- ZrSe2 (2L): r2SCAN+rVV10 normal stiffness 60.1 GPa/nm, shear-mode force constant per unit area 17.4 GPa/nm, vertical distance between the layers' facing surface atoms 3.06 Å
- C10H24BrN2NaO5 (C2): r2SCAN+rVV10 sodium electric field gradient (V_zz) 0.50 ×10²¹ V/m², Na quadrupolar asymmetry parameter η_Q 0.96, modulus of the sodium nuclear quadrupole coupling e²Qq/h 1.26 MHz, frequency of the uppermost Na NQR line 0.718 MHz, nitrogen electric field gradient (V_zz) -0.30 ×10²¹ V/m², N quadrupolar asymmetry parameter η_Q 0.60
- AlAmTaO5 (C2/c): DFT (r2SCAN) number of electrons in occupied 5d states per Ta atom 2.4, occupied Ta 5d band center relative to the valence band maximum -7.36 eV, number of electrons in occupied 2p states per O atom 5.0, occupied O 2p band center relative to the valence band maximum -6.11 eV
- Y2PdSn3 (Cm): DFT (r2SCAN) atomic volume 24.2 Å^3/atom